Calculated properties

According to DFT (r2SCAN), Ca6PtAu (space group Amm2) has a states at the Fermi level of 0.71 per eV per atom.

According to DFT (r2SCAN), Y3PtGa5 (space group P-62m) has a states at the Fermi level of 0.23 per eV per atom.

At the DFT (r2SCAN) level, Rh2Al5 (space group P63/mmc) shows a states at the Fermi level of 0.085 per eV per atom.

According to DFT (r2SCAN), SrMgNi8Sn4 (space group I422) has a states at the Fermi level of 0.52 per eV per atom.

At the DFT (r2SCAN) level, Pd2Zn (space group Pnma) shows a states at the Fermi level of 0.23 per eV per atom.

According to r²SCAN+rVV10, CaPd2Bi3 (space group Pmc21) has a states at the Fermi level of 0.37 per eV per atom.

At the DFT (r2SCAN) level, Sc2CrRh5B2 (space group P4/mbm) shows a states at the Fermi level of 0.33 per eV per atom.

According to DFT (r2SCAN), SrPtAuGa2 (space group P4/nmm) has a states at the Fermi level of 0.44 per eV per atom.